Calculations on CaIrAs [P213] with r²SCAN+rVV10 yield a volumetric mass density of 7.95 g/cm³, an energy relative to competing phases of 65 meV atom⁻¹, an atomization energy per atom of 5.12 eV atom⁻¹ and a DOS(E_F) of 0.20 per eV per atom.